First-principles data

| formula | symmetry | functional | result |
|---|---|---|---|
| tetragonal FeLaO5Sn | P4/nmm, No. 129 | r2SCAN+U+rVV10 | conventional cell volume (Z = 2) 245.9 Å³ |
| monoclinic Hf2Mg3Sc6Te16 | C2/m, No. 12 | r2SCAN+rVV10 | conventional cell volume 1585 Å³; number of atoms in the cell 54; volume per atom 29.35 Å³ |